Simulation summary

r2SCAN + spin-orbit coupling predicts that Co21Sc2B6 in Fm-3m, cubic has a local orbital moment on Sc for spin quantisation along the a axis of -0.007 μ_B.

r2SCAN + spin-orbit coupling predicts that ZrCo4Zn in F-43m has a local orbital moment on Zr for spin quantisation along the a axis of -0.015 μ_B and a local orbital moment on Co for spin quantisation along the a axis of 0.078 μ_B.

r2SCAN + spin-orbit coupling predicts that MnLi2Br6 in P-31m, trigonal has a Mn orbital moment for magnetization along the c axis of 0.043 μ_B and an orbital moment μ_L of Mn with magnetisation parallel to [1 −1 0] of 0.048 μ_B.

r2SCAN + spin-orbit coupling predicts that Nb3CrFe8 in R3m has a Cr orbital moment for magnetization along the c axis of -0.031 μ_B and a local orbital moment on Cr for spin quantisation along the a axis of -0.031 μ_B.

r2SCAN + spin-orbit coupling gives FeY3 in Cmcm, orthorhombic a Fe orbital moment for magnetization along the c axis of 0.047 μ_B.

r2SCAN + spin-orbit coupling gives CoFe4 in I4/mmm, tetragonal a Co orbital moment for magnetization along the c axis of 0.060 μ_B and a local orbital moment on Co for spin quantisation along the a axis of 0.061 μ_B.

r2SCAN + spin-orbit coupling predicts that MnFe2Ir in I4/mmm has a Mn orbital moment for magnetization along the c axis of 0.055 μ_B, an Ir orbital moment for magnetization along the c axis of 0.080 μ_B and a local orbital moment on Mn for spin quantisation along the a axis of 0.023 μ_B.

r2SCAN + spin-orbit coupling predicts that NbFeB in Pnma has a m_orb(Fe) for M ∥ b of 0.051 μ_B and a Fe orbital moment for magnetization along the c axis of 0.045 μ_B.

r2SCAN + spin-orbit coupling gives Ca2CrTaO6 in I4/m a Cr orbital moment for magnetization along the c axis of -0.034 μ_B and a local orbital moment on Cr for spin quantisation along the a axis of -0.033 μ_B.

r2SCAN + spin-orbit coupling gives ScNiRh4Ga2 in P4/mmm a Ni orbital moment for magnetization along the c axis of 0.064 μ_B and a local orbital moment on Ni for spin quantisation along the a axis of 0.087 μ_B.

r2SCAN + spin-orbit coupling predicts that Ti2NbFe9 in R-3m has a Nb orbital moment for magnetization along the c axis of -0.026 μ_B.

r2SCAN + spin-orbit coupling gives GaCrTaC in P-3m1, trigonal a local orbital moment on Cr for spin quantisation along the a axis of -0.022 μ_B.